Simulation summary

Zn4PtPd3Sr2 [P-4m2, No. 115] by r2SCAN -> EFG tensor eigenvalue V_zz for Sr 0.87 ×10²¹ V/m², EFG asymmetry parameter η at the Sr site 0.12, absolute value of the nuclear quadrupole coupling constant of strontium 6.40 MHz, highest NQR transition frequency for Sr 1.07 MHz
Mg12Sr [I4/mmm, No. 139] by r2SCAN -> maximum phonon energy 42 meV
Sn12Fe4ThSr3 [Pm-3n, No. 223], double counting: fixed, bands: pbesol, kelvin: 600 by PBEsol+DMFT at 600 K with a fixed double counting -> spectral weight on magnetic ions normalised to the total at the poorer edge of the DMFT energy gap, assigned 0 if there is no gap or a broad band sets it 0.00 %
Zn2OS [I-42d], S vacancy, in the growth that favours it most by r²SCAN with HSE06 band edges (remark: further charges may be stable) -> formation energy with the Fermi level at midgap 0.46 eV
RhBa6As2I3 [C2/m, No. 12] by r²SCAN+rVV10 -> m*_DOS (electrons) 2.3 m_0, N_C (300 K) 8.8e+19 cm⁻³, ΔE to next CB 0.23 eV, effective mass of holes 9.2 m_0, density of states effective mass of holes 14 m_0, effective density of states in the valence band at room temperature 1.3e+21 cm⁻³
PtY2GeSi [C2/m, No. 12] by r2SCAN -> second-order elastic constant C44 62.6 GPa, second-order elastic constant C55 50.8 GPa, second-order elastic constant C66 63.9 GPa, second-order elastic constant C15 2.4 GPa, second-order elastic constant C25 8.7 GPa, second-order elastic constant C35 21.4 GPa
Ru4ZrMg [F-43m, No. 216], (001) biaxial strain, ε = +3% by LDA -> atomic volume 16 Å3/atom
Pt9PdMg2 [P4/mmm, No. 123] by r2SCAN -> average Mg Bader charge 1.66 e, average Pd Bader charge 0.18 e, average Pt Bader charge -0.39 e
KCuVCl6 [C2] by r²SCAN + SOC -> μ_orb of Cu (spins ∥ b) 0.024 μ_B, μ_orb of V (spins ∥ b) -0.033 μ_B
SrAlGaB2O7 [R3], +3% biaxial strain in the (0001) plane by PBEsol (remark: without LO-TO splitting) -> highest Γ-point phonon frequency 1230 cm-1
BaB2Se6 [Cmce, No. 64], calculated at 300 K by r2SCAN -> v_median of heat carriers along the axis of largest κ 1.4 km/s, median τ_ph (heat carriers, highest-κ direction) 1.8 ps
Cd4Te3S [Pmn21] by r²SCAN+rVV10 -> S 3p electron count per atom (filled states) 5.2, mean energy of the filled sulfur 3p states measured from the valence band edge -2.70 eV
W2Zr3 [I4/mmm, No. 139] by rMS-RPBEl -> DOS near E_F (about ±0.2 eV) 1.472 states/eV per atom
IrCaSiO6 [P-31c, No. 163] by r²SCAN and HSE06 -> static dielectric constant ε_0 14
TiZr2Ge2 [P4/mbm, No. 127] by r2SCAN -> bulk modulus K 134 GPa
Sc4C3 [I-43d], (100) surface by r²SCAN+rVV10 -> work function φ 2.7 eV
Pa3Bi2LuO12 [C2/m, No. 12] by HSE06 -> HSE06 Young's modulus 209 GPa, modulus of rigidity from HSE06 79 GPa, B (HSE06) 199 GPa, Z_ac 55.9 MRayl
Zn3Ag2La [P6/mmm, No. 191] by r2SCAN -> formation energy from the elements -0.3 eV atom⁻¹
CrMo3 [P4/nmm, No. 129], u: 5.7, j: 0.76, double counting: fixed, bands: r2scan, kelvin: 600 by r²SCAN+DMFT at 600 K with U = 5.7 eV, J = 0.76 eV and a fixed double counting -> spectral weight on magnetic ions normalised to the total at the poorer edge of the DMFT energy gap, assigned 0 if there is no gap or a broad band sets it 0.00 %
MoWS4 [P-6m2, No. 187] by r²SCAN + SOC (remark: The undoped crystal's own electrons and holes change the coefficient by 10 μV/K or more up to 10¹⁸ per cm³ at 900 K, and the second set's often at heavier doping and lower temperature too. Those values hang on the gap, and on giving electrons and holes the same relaxation time. r2SCAN usually makes a gap too narrow. HSE06 gives these bands a gap of 1.34 eV) -> Seebeck coefficient α at 600 K without doping -72 μV K⁻¹, Seebeck coefficient α at 900 K without doping -51 μV K⁻¹
KB3O5 [P2_1/c, No. 14] by revTPSS -> theoretical E_g^dir 5.62 eV
TlI [Cmcm, No. 63] by r²SCAN+rVV10 -> formation energy from the elements -0.7 eV atom⁻¹ [measured: formation enthalpy -124.2 kJ/mol (298 K)]
(011)-oriented MoWO6 surface [Amm2, No. 38] by r2SCAN -> specific surface energy 0.4 J/m2
Sn2FeLa6S14 [P3, No. 143] by r2SCAN -> atomic volume 24 Å3/atom